crystal & symmetry & method & nearest neighbours (Bi–Bi) [Å] & nearest neighbours (Sn–Bi) [Å] & nearest neighbours (Sr–Bi) [Å] \\
\hline
Sr2SnBi2 & P4/mbm, #127 & r2SCAN+rVV10 & 3.14 & 3.31 & 3.34 \\